First-principles data

Calculations on TiSi₃O₈ in #81 with SevenNet-0 (machine-learned potential) yield a volume of the conventional unit cell (12 atoms) of 218.9 Å³.

With SCAN+rVV10, we obtain for Sc₂Se₃ in #164 a volume of the conventional unit cell (5 atoms) of 122.9 Å³.

Calculations on Y₃LaTeSe₃At₄ in #8 with PET-MAD-S 1.6+D3(BJ) (machine-learned potential) yield a volume of the conventional unit cell of 883.7 Å³, a number of formula units Z of 2 and a volume per atom of 36.82 Å³.

With r2SCAN+rVV10, we obtain for AuRh₃Ba₈ in #166 a volume of the conventional unit cell (hexagonal axes) of 1524 Å³ and a number of atoms in the cell of 36.

With r²SCAN, we obtain for Al₇C in #14 a volume of the conventional unit cell (64 atoms) of 960.6 Å³ and a volume per atom of 15.01 Å³.

With r²SCAN, we obtain for Ag₂MgSb in #63 a volume of the conventional unit cell of 330.4 Å³ and a number of formula units Z of 4.

Calculations on Sc₃₄SrO₅N₃₀ in #87 with r²SCAN yield a volume of the conventional unit cell (Z = 2) of 1604 Å³ and a volume per atom of 11.46 Å³.

Calculations on Zn₂CdLi₃Sb₃ in #44 with r2SCAN+rVV10 yield a volume of the conventional unit cell of 397.4 Å³, a number of atoms in the cell of 18 and a volume per atom of 22.08 Å³.

With PBEsol+D3, we obtain for SrLiTeF in P4/nmm a volume of the conventional unit cell of 168.0 Å³ and a number of formula units Z of 2.

With HISS+SOC, we obtain for Zn₂BaN₂ in #164 a volume of the conventional unit cell of 72.20 Å³ and a number of formula units Z of 1.

With PET-OMat-S (machine-learned potential), we obtain for SnCuAg₂ in #11 a volume of the conventional unit cell of 143.0 Å³ and a number of formula units Z of 2.

With optB88-vdW, we obtain for wurtzite SiGe a volume of the conventional unit cell of 88.66 Å³ and a number of atoms in the cell of 4.

With r2SCANh, we obtain for HfZnLu₂O₆ in #33 a volume of the conventional unit cell (Z = 4) of 493.2 Å³ and a volume per atom of 12.33 Å³.

Calculations on VCuIn₂S₄ in #38 with r²SCAN yield a volume of the conventional unit cell of 361.0 Å³ and a number of atoms in the cell of 16.

Calculations on V4N3 in Pbam with r²SCAN yield a volume of the conventional unit cell (14 atoms) of 132.6 Å³.

With r²SCAN, we obtain for SnZn₂Li₄Ge in #115 a volume of the conventional unit cell of 124.4 Å³ and a number of atoms in the cell of 8.

With r2SCAN+U, we obtain for BaMo2O3(PO4)(P2O7) in Cc a volume of the conventional unit cell (80 atoms) of 1089 Å³.

With BLYP, we obtain for ZnIrLaCa in #38 a volume of the conventional unit cell (Z = 2) of 205.0 Å³ and a volume per atom of 25.62 Å³.

Calculations on SrNiSi2 in R3m with HSE yield a volume of the conventional unit cell (hexagonal axes, Z = 3) of 231.0 Å³.

Calculations on Ga₄Zr₁₄Sc₂CsSi₁₀Sb₂ in #65 with r²SCAN yield a volume of the conventional unit cell of 1309 Å³ and a number of formula units Z of 2.

With r²SCAN, we obtain for orthorhombic NaBF₄ a volume of the conventional unit cell of 277.0 Å³, a number of atoms in the cell of 24 and a volume per atom of 11.54 Å³.

Calculations on NbMnAs in Pnma with GGA-PBE yield a volume of the conventional unit cell of 176.6 Å³ and a number of atoms in the cell of 12.

Calculations on YbKSiS₄ in #4 with r²SCAN yield a volume of the conventional unit cell (14 atoms) of 346.9 Å³.

With GGA-PBEsol, we obtain for Au₂Zr₂C in #166 a volume of the conventional unit cell (hexagonal axes, 15 atoms) of 253.5 Å³.

With r²SCAN, we obtain for bcc In a volume of the conventional unit cell (2 atoms) of 53.08 Å³.

With OFR2, we obtain for GaSc₄N₅ in #71 a volume of the conventional unit cell (20 atoms) of 219.2 Å³ and a volume per atom of 10.96 Å³.

With r²SCAN, we obtain for Hf₃CrN₅ in #8 a volume of the conventional unit cell (Z = 2) of 218.3 Å³.

Calculations on Mo₆HfP₄ in #187 with HSE yield a volume of the conventional unit cell of 159.6 Å³ and a number of formula units Z of 1.

Calculations on BaTeO₂F₄ in #1 with r²SCAN yield a volume of the conventional unit cell (Z = 1) of 118.7 Å³.

Calculations on P2TaNbO8 in Pm with GGA-PBE yield a volume of the conventional unit cell of 171.0 Å³, a number of formula units Z of 1 and a volume per atom of 14.25 Å³.

With GGA-PBE, we obtain for Ti₂La₃N₃O₄ in #119 a volume of the conventional unit cell of 323.7 Å³ and a number of formula units Z of 2.

With DFT-LDA, we obtain for PbCdS2 in R-3m a volume of the conventional unit cell (hexagonal axes, 12 atoms) of 263.6 Å³ and a volume per atom of 21.97 Å³.